## tetragonal BaPbTa2O6 (space group P4/mmm)
PBEsol results
volume of the conventional unit cell (10 atoms): 133.7 Å³

## triclinic Cu3VS3 (space group P1)
r2SCAN+rVV10 results
volume of the unit cell: 441.8 Å³
number of formula units Z: 4

## tetragonal Y2ZrN3 (space group I4/mmm)
BEEF-vdW results
volume of the unit cell: 165.6 Å³
number of atoms in the cell: 12

## BaZnSe2 (space group P42/m)
LDA results
unit cell volume (Z = 2): 264.3 Å³

## tetragonal Au2AgGa (space group P4/mmm)
LDA results
unit cell volume (Z = 1): 65.91 Å³
volume per atom: 16.48 Å³

## Al2InN3 (space group Immm)
PBEsol results
unit cell volume (Z = 2): 118.0 Å³

## orthorhombic Mo3SnS8 (space group Pmm2)
GFN1-xTB (tight binding) results
remark: doubtful: it relaxed to a cell whose proportions differ from the given one's by over 8%
cell volume (12 atoms): 217.0 Å³

## tetragonal Zr2Co3NiSi4 (space group P-4m2)
r²SCAN results
remark: doubtful
unit cell volume: 134.2 Å³
number of formula units Z: 1
volume per atom: 13.42 Å³

## hexagonal hafnium carbide (HfC) (space group P63/mmc)
r²SCAN results
conventional cell volume: 59.34 Å³
number of atoms in the cell: 4

## tetragonal Sr2HfNbO6 (space group P4/mmm)
rSCAN results
volume of the unit cell: 136.2 Å³
number of atoms in the cell: 10
volume per atom: 13.62 Å³

## rhombohedral Cd2AsPSe6 (space group R3)
optB88-vdW results
conventional cell volume (hexagonal axes): 763.5 Å³
number of formula units Z: 3

## cubic TiMo2 (space group Fd-3m)
r²SCAN results
conventional cell volume: 402.8 Å³
number of atoms in the cell: 24
volume per atom: 16.78 Å³

## V5C3H2 (space group C2/m)
r²SCAN results
volume of the unit cell (20 atoms): 171.0 Å³
volume per atom: 8.550 Å³

## monoclinic Si4Ge2CSn (space group Pm)
PBEsol results
cell volume: 154.4 Å³
number of formula units Z: 1
volume per atom: 19.30 Å³

## TiCoAs (space group Pnma)
r²SCAN results
cell volume: 159.4 Å³
number of formula units Z: 4
volume per atom: 13.28 Å³

## trigonal Na2PdC2 (space group P-3m1)
PET-MAD-S 1.6+D3(BJ) (machine-learned potential) results
cell volume V: 86.69 Å³
number of atoms in the cell: 5

## cubic KMoO3 (space group Pm-3m)
PBEsol results
unit cell volume: 59.55 Å³
number of atoms in the cell: 5

## Cd2PCl (space group Pna21)
r2SCAN+rVV10 results
unit cell volume: 434.9 Å³
number of formula units Z: 4

## monoclinic CaPb2TeO6 (space group P21/c)
PBE results
unit cell volume (Z = 2): 298.4 Å³
volume per atom: 14.92 Å³

## rhombohedral NaCd4P3 (space group R-3m)
r²SCAN results
conventional cell volume (hexagonal axes): 547.0 Å³
number of formula units Z: 3
volume per atom: 22.79 Å³

## rhombohedral MgZn3O4 (space group R3m)
SevenNet-0 (machine-learned potential) results
unit cell volume (hexagonal axes): 297.2 Å³
number of formula units Z: 3

## Sr3Ca5 (space group R-3m)
r²SCAN results
unit cell volume (hexagonal axes): 1154 Å³
number of formula units Z: 3
volume per atom: 48.07 Å³

## Ca6As2Cl3Br3 (space group P-4m2)
SevenNet-0 (machine-learned potential) results
cell volume (14 atoms): 404.2 Å³

## Sc4C2F (space group R-3m)
PBEsol results
volume of the unit cell (hexagonal axes): 308.4 Å³
number of atoms in the cell: 21

## tetragonal caesium tetrafluoroborate (CsBF4) (space group P4/nbm)
HSE06 results
volume of the unit cell (12 atoms): 224.3 Å³

## ScAlN2 (space group P4/mmm)
PBE results
cell volume (4 atoms): 40.88 Å³
volume per atom: 10.22 Å³

## monoclinic CuAlGeSiN4 (space group Pc)
r2SCAN+rVV10 results
volume of the unit cell: 165.4 Å³
number of atoms in the cell: 16

## monoclinic Mg6S5Se (space group C2/m)
r²SCAN results
unit cell volume: 434.0 Å³
number of atoms in the cell: 24

## hexagonal LaAuCd (space group P-62m)
r²SCAN results
volume of the unit cell: 226.9 Å³
number of atoms in the cell: 9

## cubic SnCoGe (space group F-43m)
PET-OMAD-S (machine-learned potential) results
unit-cell volume: 201.3 Å³
number of formula units Z: 4
volume per atom: 16.78 Å³

## NiAs-type cobalt(II) selenide (space group P63/mmc)
r²SCAN results
cell volume: 62.60 Å³
number of formula units Z: 2

## rhombohedral Hg3CdSe4 (space group R3m)
PBEsol results
cell volume V (hexagonal axes, 24 atoms): 687.9 Å³
volume per atom: 28.66 Å³